First-principles data

[MACE-MPA-0+D3(BJ) (machine-learned potential)] InAl2B2N5 (Imm2), +3% uniaxial strain along [001]: lowest optical phonon at the zone centre (negative if imaginary) = 116.5 cm⁻¹
[HSE06] MnIrCoGe (F-43m), at 6 GPa: lowest optical phonon at the zone centre (negative if imaginary) = 185.8 cm⁻¹
[r2SCAN] TaNb2Sb3 (Imm2), at 3 GPa: lowest optical phonon at the zone centre (negative if imaginary) = 43.23 cm⁻¹
[PBEsol] Zr4AsC2S (P-6m2): lowest optical phonon at the zone centre (negative if imaginary) = 106.7 cm⁻¹, resistivity from phonons at 300 K (in the basal plane) = 25.06 μΩ cm, resistivity from phonons at 300 K (along c) = 52.01 μΩ cm, electron-phonon coupling constant λ = 0.338, electrons' mean free path at 300 K = 7.032 nm
[r2SCAN] CdAg2TiS4 (I-4), on the lattice of MgAg2TiS4: lowest optical phonon at the zone centre (negative if imaginary) = 23.65 cm⁻¹, mean electronic relative permittivity = 7.358, long-wavelength refractive index (mean over directions) = 2.713
[PBEsol] MgZrNi2 (Fm-3m): lowest optical phonon at the zone centre (negative if imaginary) = 120.1 cm⁻¹
[rVV10] C26H16Te2 (P21/c): lowest optical phonon at the zone centre (negative if imaginary) = 32.94 cm⁻¹
[HSE06] NbGa (Cmcm): lowest optical phonon at the zone centre (negative if imaginary) = 90.26 cm⁻¹
[HISS] Zr2IrCo3 (R-3m): lowest optical phonon at the zone centre (negative if imaginary) = 69.44 cm⁻¹
[PBEsol] Zr3CuGa5 (P-62m): lowest optical phonon at the zone centre (negative if imaginary) = 99.45 cm⁻¹, resistivity from phonons at 300 K (in the basal plane) = 109.5 μΩ cm, resistivity from phonons at 300 K (along c) = 122.6 μΩ cm, electron-phonon coupling constant λ = 0.969, electrons' mean free path at 300 K = 1.605 nm
[PBEsol] Ba2NiLi3Si2 (P3m1): lowest optical phonon at the zone centre (negative if imaginary) = 31.62 cm⁻¹
[HSE06] ordered Si0.5Ge0.5 (R-3m): lowest optical phonon at the zone centre (negative if imaginary) = 60.72 cm⁻¹
[r2SCAN] BaMg2Cu2 (I4/mmm): lowest optical phonon at the zone centre (negative if imaginary) = 94.34 cm⁻¹
[HSE06] ZrNi2Si2 (I4/mmm): lowest optical phonon at the zone centre (negative if imaginary) = 171.8 cm⁻¹
[SevenNet-l3i5 (machine-learned potential)] Sr2OBrI (C2/m): lowest optical phonon at the zone centre (negative if imaginary) = 32.19 cm⁻¹
[PBEsol] LaZnGa (Imm2): lowest optical phonon at the zone centre (negative if imaginary) = 65.22 cm⁻¹, electron-phonon coupling constant λ = 0.345, electrons' mean free path at 300 K = 6.452 nm
[r2SCAN] Mg4ZnSe5 (R3m), on the lattice of Mg4ZnS5: lowest optical phonon at the zone centre (negative if imaginary) = 22.51 cm⁻¹
[PBEsol+U] Zn2Sc6O (Fm-3m): lowest optical phonon at the zone centre (negative if imaginary) = -66.15 cm⁻¹
[r2SCAN] ZnSnP2 (R3m): lowest optical phonon at the zone centre (negative if imaginary) = 63.67 cm⁻¹
[PET-OMat-S (machine-learned potential)] Ti6Nb2VZn3 (Cmmm), +2.4% biaxial strain in the (001) plane, other dimensions held: lowest optical phonon at the zone centre (negative if imaginary) = 46.46 cm⁻¹
[r2SCAN] MgCu2GeSeTe3 (Cm): lowest optical phonon at the zone centre (negative if imaginary) = 51.52 cm⁻¹
[MACE-MPA-0 (machine-learned potential)] TaHfV2N4 (Pmm2): lowest optical phonon at the zone centre (negative if imaginary) = 109.8 cm⁻¹
[Stillinger-Weber (force field)] coloradoite (HgTe), -1.5% biaxial strain in the (001) plane: lowest optical phonon at the zone centre (negative if imaginary) = 171.7 cm⁻¹
[r2SCAN+D3(BJ)] FrAgCu2Se2 (C2/m), +1% biaxial strain in the (010) plane: lowest optical phonon at the zone centre (negative if imaginary) = 44.56 cm⁻¹, mean electronic relative permittivity = 4.926, long-wavelength refractive index (mean over directions) = 2.220
[r2SCAN] Cu2SnS3 (Imm2): lowest optical phonon at the zone centre (negative if imaginary) = 65.19 cm⁻¹, mean lattice thermal conductivity at 300 K = 6.364 W/(m K), mean lattice thermal conductivity at 300 K with a single isotope of each element = 6.417 W/(m K) [experiment: Cu2SnS3 (phase not stated): thermal conductivity = 2.8 W/(m K) (sample with excess S)]
[r2SCAN] ZnPd2Cu (Fm-3m), +1.6% biaxial strain in the (110) plane, other dimensions held: lowest optical phonon at the zone centre (negative if imaginary) = 142.1 cm⁻¹
[PBEsol] ordered Cd0.75Hg0.25S0.25Te0.75 (P3m1), -1% uniaxial strain along [11-20]: lowest optical phonon at the zone centre (negative if imaginary) = 19.58 cm⁻¹
[LDA] BaSbAsO6 (P312), at 4 GPa: lowest optical phonon at the zone centre (negative if imaginary) = 109.3 cm⁻¹
[r2SCAN] scheelite-type LuVO4 (I41/a), -2.4% biaxial strain in the (110) plane: lowest optical phonon at the zone centre (negative if imaginary) = 114.8 cm⁻¹, mean electronic relative permittivity = 4.975, long-wavelength refractive index (mean over directions) = 2.230
[r2SCAN] TiRhCu2 (I4/mmm) (remark: doubtful: differences from other cells or methods may come from unequal k-meshes, smearings or other settings): lowest optical phonon at the zone centre (negative if imaginary) = 160.9 cm⁻¹
[HSE06] BaCu2SiSe2Te2 (C2): lowest optical phonon at the zone centre (negative if imaginary) = 38.19 cm⁻¹
[r2SCAN] Al4AsS3 (I4/mmm), +1.2% uniaxial strain along [001]: lowest optical phonon at the zone centre (negative if imaginary) = -38.18 cm⁻¹